Computed values

formula  symmetry  theory  result
calcium zinc oxysulfide  Cmc2₁, orthorhombic  r2SCAN  rms displacement at 298 K (O, a) 0.092 Å; rms displacement at 298 K (O, b) 0.086 Å; rms displacement at 298 K (O, c) 0.089 Å; rms displacement at 298 K (S, a) 0.084 Å; rms displacement at 298 K (S, b) 0.093 Å; rms displacement at 298 K (S, c) 0.087 Å
BaLaAgSe2S  Cmcm  r2SCAN+rVV10  rms displacement at 298 K (Ag, a) 0.123 Å; rms displacement at 298 K (Ag, b) 0.123 Å; rms displacement at 298 K (Ag, c) 0.107 Å; rms displacement at 298 K (Ba, a) 0.094 Å; rms displacement at 298 K (Ba, b) 0.101 Å; rms displacement at 298 K (Ba, c) 0.131 Å
SrZnPF  P4/nmm, tetragonal  r2SCAN  rms displacement at 298 K (Sr, c) 0.094 Å; rms displacement at 298 K (Sr, perpendicular to c) 0.089 Å; rms displacement at 298 K (Zn, c) 0.107 Å; rms displacement at 298 K (Zn, perpendicular to c) 0.096 Å; rms displacement at 298 K (P, c) 0.090 Å; rms displacement at 298 K (P, perpendicular to c) 0.086 Å
NiGa₂GeO₆  C2/c, monoclinic  r2SCAN+U  rms displacement at 298 K (Ni, a) 0.069 Å; rms displacement at 298 K (Ni, b) 0.060 Å; rms displacement at 298 K (Ni, c) 0.059 Å; rms displacement at 298 K (Ga, a) 0.062 Å; rms displacement at 298 K (Ga, b) 0.065 Å; rms displacement at 298 K (Ga, c) 0.061 Å
CsAuS  Cmcm, orthorhombic  r2SCAN+rVV10  rms displacement at 298 K (S, a) 0.198 Å; rms displacement at 298 K (S, b) 0.159 Å; rms displacement at 298 K (S, c) 0.171 Å
MgAlCrO₄ spinel  Imma, orthorhombic  r2SCAN+U  rms displacement at 298 K (Cr, a) 0.055 Å; rms displacement at 298 K (Cr, b) 0.054 Å; rms displacement at 298 K (Cr, c) 0.054 Å; rms displacement at 298 K (O, a) 0.064 Å; rms displacement at 298 K (O, b) 0.064 Å; rms displacement at 298 K (O, c) 0.063 Å
Sr₃V₂H₂O₅  Immm, orthorhombic  r2SCAN  rms displacement at 298 K (Sr, a) 0.074 Å; rms displacement at 298 K (Sr, b) 0.078 Å; rms displacement at 298 K (Sr, c) 0.069 Å; rms displacement at 298 K (V, a) 0.061 Å; rms displacement at 298 K (V, b) 0.054 Å; rms displacement at 298 K (V, c) 0.059 Å
Ti5Si4  Pnma  r2SCAN  rms displacement at 298 K (Ti, a) 0.064 Å; rms displacement at 298 K (Ti, b) 0.064 Å; rms displacement at 298 K (Ti, c) 0.062 Å; rms displacement at 298 K (Si, a) 0.065 Å; rms displacement at 298 K (Si, b) 0.068 Å; rms displacement at 298 K (Si, c) 0.066 Å
Mn5SiB2  I4/mcm  r2SCAN  rms displacement at 298 K (Mn, c) 0.061 Å; rms displacement at 298 K (Mn, perpendicular to c) 0.058 Å; rms displacement at 298 K (Si, c) 0.065 Å; rms displacement at 298 K (Si, perpendicular to c) 0.058 Å; rms displacement at 298 K (B, c) 0.069 Å; rms displacement at 298 K (B, perpendicular to c) 0.066 Å
MnTiGeO₆  P4₂nm, tetragonal  r2SCAN+U  rms displacement at 298 K (Mn, c) 0.047 Å; rms displacement at 298 K (Mn, perpendicular to c) 0.052 Å; rms displacement at 298 K (Ti, c) 0.053 Å; rms displacement at 298 K (Ti, perpendicular to c) 0.063 Å; rms displacement at 298 K (Ge, c) 0.048 Å; rms displacement at 298 K (Ge, perpendicular to c) 0.056 Å
K2Cu2ThS4  C2/m  r2SCAN  rms displacement at 298 K (Th, a) 0.083 Å; rms displacement at 298 K (Th, b) 0.077 Å; rms displacement at 298 K (Th, c) 0.091 Å; rms displacement at 298 K (S, a) 0.098 Å; rms displacement at 298 K (S, b) 0.098 Å; rms displacement at 298 K (S, c) 0.104 Å
Sr2RhF7  P21/c  r2SCAN  rms displacement at 298 K (Sr, a) 0.105 Å; rms displacement at 298 K (Sr, b) 0.098 Å; rms displacement at 298 K (Sr, c) 0.098 Å; rms displacement at 298 K (Rh, a) 0.079 Å; rms displacement at 298 K (Rh, b) 0.083 Å; rms displacement at 298 K (Rh, c) 0.084 Å
CoNiSi  Pnma  r2SCAN  rms displacement at 298 K (Si, a) 0.080 Å; rms displacement at 298 K (Si, b) 0.061 Å; rms displacement at 298 K (Si, c) 0.069 Å
ZnPtO₃  R3̄, rhombohedral  r2SCAN  rms displacement at 298 K (Zn, c) 0.094 Å; rms displacement at 298 K (Zn, perpendicular to c) 0.078 Å; rms displacement at 298 K (Pt, c) 0.067 Å; rms displacement at 298 K (Pt, perpendicular to c) 0.056 Å; rms displacement at 298 K (O, c) 0.085 Å; rms displacement at 298 K (O, perpendicular to c) 0.075 Å
barium nickel vanadate  R3̄, rhombohedral  r2SCAN+U  rms displacement at 298 K (O, c) 0.096 Å; rms displacement at 298 K (O, perpendicular to c) 0.088 Å
Sr₃Si₂As₄  C2/c, monoclinic  r2SCAN+rVV10  rms displacement at 298 K (Sr, a) 0.102 Å; rms displacement at 298 K (Sr, b) 0.099 Å; rms displacement at 298 K (Sr, c) 0.105 Å; rms displacement at 298 K (Si, a) 0.086 Å; rms displacement at 298 K (Si, b) 0.089 Å; rms displacement at 298 K (Si, c) 0.092 Å